Computed values

r2SCAN gives intermetallic RhPt2CuNi4 (I4/mmm) a unit-cell volume of 199.3 Å³, a number of atoms in the cell of 16 and a volume per atom of 12.46 Å³.
PBEsol gives Ag2PbGeS4 (Ama2) a unit-cell volume (Z = 4) of 695.5 Å³.
r2SCAN gives LaCuBeSi2 (I-4m2) a unit-cell volume of 165.4 Å³, a number of formula units Z of 2 and a volume per atom of 16.54 Å³.
PET-OMat-S (machine-learned potential) predicts that Ca2SnPI3 (P4/mmm) has a unit-cell volume of 241.8 Å³ and a number of formula units Z of 1.
r2SCAN gives MgBe7C4 (P-43m) a unit-cell volume of 90.61 Å³, a number of formula units Z of 1 and a volume per atom of 7.551 Å³.
r2SCAN+rVV10 predicts that HfSn3O5 (hafnium tin oxide) (P21/c) has a unit-cell volume (36 atoms) of 574.6 Å³.
PBEsol gives PbZrF6 (Cmme) a unit-cell volume (32 atoms) of 448.6 Å³ and a volume per atom of 14.02 Å³.
r2SCAN gives anti-Ruddlesden–Popper Ba4As2O (I4/mmm) a unit-cell volume (Z = 2) of 462.0 Å³.
r2SCAN gives NaLa(O2)2 (I41/a) a unit-cell volume of 338.6 Å³ and a number of formula units Z of 4.
HSE06 gives Na2Se5 (sodium selenide) (C2/m) a unit-cell volume of 354.8 Å³ and a number of atoms in the cell of 14.
PBE predicts that intermetallic ScCo8Ni3Ga4 (R-3m) has a unit-cell volume (hexagonal axes) of 572.2 Å³, a number of atoms in the cell of 48 and a volume per atom of 11.92 Å³.
r2SCAN predicts that CsTa12W14Sb4 (P4/mmm) has a unit-cell volume of 614.7 Å³, a number of formula units Z of 1 and a volume per atom of 19.83 Å³.
r2SCAN predicts that ZrTi3Be2B2 (zirconium titanium beryllium boride) (Pmm2) has a unit-cell volume of 99.92 Å³ and a number of formula units Z of 1.
r2SCAN predicts that BaCa2O3 (barium calcium oxide) (P-3m1) has a unit-cell volume (6 atoms) of 96.24 Å³ and a volume per atom of 16.04 Å³.
revTPSS predicts that L12 LaPd3 (Pm-3m) has a unit-cell volume (Z = 1) of 71.88 Å³.
rev-vdW-DF2 predicts that Nb2Te (P4/nmm) has a unit-cell volume of 128.8 Å³ and a number of atoms in the cell of 6.
PET-OMAD-S (machine-learned potential) predicts that V2O5 (vanadium oxide) (P21/c) has a unit-cell volume (Z = 2) of 195.8 Å³.
r2SCAN predicts that intermetallic NbCo2Ag (Fm-3m) has a unit-cell volume (16 atoms) of 215.1 Å³ and a volume per atom of 13.44 Å³.
SevenNet-0 (machine-learned potential) gives AgBiV4O12 (silver bismuth vanadium oxide) (P-1) a unit-cell volume of 279.2 Å³ and a number of formula units Z of 1.
PBEsol predicts that Ga3Sb3Te4Se2 (P-1) has a unit-cell volume (12 atoms) of 321.4 Å³ and a volume per atom of 26.79 Å³.
PET-OMat-S+D3(BJ) (machine-learned potential) predicts that InAl3As4 (indium aluminum arsenide) (Pmm2) has a unit-cell volume of 192.4 Å³ and a number of formula units Z of 1.
r2SCAN predicts that CuP2 (P21/c) has a unit-cell volume (12 atoms) of 191.6 Å³.
MACE-MPA-0 (machine-learned potential) gives AgSrLaTeO6 (F-43m) a unit-cell volume (Z = 4) of 585.1 Å³ and a volume per atom of 14.63 Å³.
SCAN+rVV10 predicts that intermetallic PdPt3Al8 (Pm-3m) has a unit-cell volume of 200.7 Å³, a number of atoms in the cell of 12 and a volume per atom of 16.72 Å³.